DFT (PBEsol) gives HfSiS (P4/nmm) a unit cell volume (Z = 2) of 96.90 Å³ and a volume per atom of 16.15 Å³.

SevenNet-l3i5 (machine-learned potential) predicts that Sc3SnO (P4/mbm, No. 127) (remark: doubtful) has a cell volume V of 171.5 Å³, a number of atoms in the cell of 10 and a volume per atom of 17.15 Å³.

hybrid DFT (HSE06) gives ZnLa2 (P4/mmm, No. 123) a unit cell volume (Z = 2) of 185.8 Å³.

DFT (LDA) predicts that NiAu7 (Fm-3m, No. 225) has a unit cell volume (Z = 4) of 509.0 Å³.

DFT (r2SCAN) gives Hf2TaN3 (P63/mmc) a unit cell volume (Z = 2) of 134.6 Å³.

SevenNet-l3i5 (machine-learned potential) predicts that TiNb2 (Cmcm, No. 63) has a cell volume (Z = 4) of 213.7 Å³.

r²SCAN+rVV10 gives Tl2Ge2Te3 (R-3m) a unit cell volume (hexagonal axes) of 622.4 Å³ and a number of atoms in the cell of 21.

DFT (r2SCAN) predicts that CaMg8Ag4 (I4/mmm) has a cell volume V (26 atoms) of 546.5 Å³.

DFT (r2SCAN) gives Ta8VC4S8 (R-3m, No. 166) a unit-cell volume (hexagonal axes) of 984.1 Å³, a number of formula units Z of 3 and a volume per atom of 15.62 Å³.

N12 gives YTi2InC (P4/mmm, No. 123) a volume of the conventional unit cell (Z = 1) of 86.47 Å³ and a volume per atom of 17.29 Å³.

PET-MAD-S 1.6 (machine-learned potential) gives AgGaTe2 (I-42d) a cell volume V (Z = 4) of 492.4 Å³ and a volume per atom of 30.78 Å³.

DFT (r2SCAN) predicts that Ag8GeS6 (Pna21) has a conventional cell volume (60 atoms) of 1208 Å³ and a volume per atom of 20.13 Å³.

DFT (r2SCAN) gives MoReO5 (Amm2, No. 38) a cell volume (Z = 2) of 178.9 Å³ and a volume per atom of 12.78 Å³.

DFT (r2SCAN) gives V2WMn (P4/mmm, No. 123) a conventional cell volume (4 atoms) of 55.72 Å³ and a volume per atom of 13.93 Å³.

PET-OMAD-S (machine-learned potential) gives Al3GaPAs3 (R3m, No. 160) a unit cell volume (hexagonal axes) of 532.9 Å³ and a number of formula units Z of 3.

DFT (r2SCAN) predicts that Y3Al (Immm, No. 71) has a unit cell volume of 227.0 Å³ and a number of formula units Z of 2.

hybrid DFT (HSE06) predicts that SrGaAlS4 (P4/nbm, No. 125) has a unit cell volume of 334.3 Å³, a number of atoms in the cell of 14 and a volume per atom of 23.88 Å³.

MACE-MPA-0+D3(BJ) (machine-learned potential) predicts that ordered Ga0.5Al1.5O3 (R-3, No. 148) has a cell volume (hexagonal axes, 30 atoms) of 284.0 Å³.

PET-MAD-S 1.6 (machine-learned potential) gives ScCu (R-3m, No. 166) a unit cell volume (hexagonal axes, Z = 3) of 102.3 Å³.

DFT (r2SCAN) gives BaSrAlF7 (P4/nmm, No. 129) a unit cell volume (Z = 2) of 285.4 Å³.

hybrid DFT (HSE06) gives ordered BaSrSi0.5Ge0.5 (P-4m2, No. 115) a unit cell volume (6 atoms) of 243.0 Å³.

DFT (r2SCAN) predicts that Rh5GaP (P4/mmm, No. 123) has a volume of the unit cell (Z = 1) of 97.51 Å³.

r²SCANh predicts that MgBe2As2 (P-3m1, No. 164) has a unit cell volume of 79.10 Å³ and a number of atoms in the cell of 5.

DFT (r2SCAN) predicts that Ag2Zn5Al (Pbam, No. 55) has a unit-cell volume (Z = 2) of 243.2 Å³.

DFT (r2SCAN) gives Na3LiCo2O6 (P1) a volume of the unit cell of 157.7 Å³ and a number of atoms in the cell of 12.

r²SCANh gives YBi7Ti16O44 (P1, No. 1) a cell volume (68 atoms) of 823.5 Å³.

DFT (LDA) gives CuI (P3m1) a unit cell volume of 297.4 Å³, a number of formula units Z of 6 and a volume per atom of 24.78 Å³.

PET-OMat-S (machine-learned potential) gives α-BFO a cell volume V (hexagonal axes) of 387.9 Å³ and a number of formula units Z of 6.

DFT (PBEsol) predicts that beta-PtAl has a unit cell volume of 28.68 Å³, a number of atoms in the cell of 2 and a volume per atom of 14.34 Å³.

DFT (PBE) gives ordered GaAs0.5Sb0.5 (P3m1, No. 156) a conventional cell volume of 107.8 Å³ and a number of atoms in the cell of 4.

DFT (r2SCAN) predicts that LaAu5F8 (I-4m2, No. 119) has a cell volume (Z = 2) of 511.0 Å³ and a volume per atom of 18.25 Å³.

DFT (r2SCAN) predicts that ScHf2N2 (Immm, No. 71) has a cell volume (Z = 2) of 140.4 Å³ and a volume per atom of 14.04 Å³.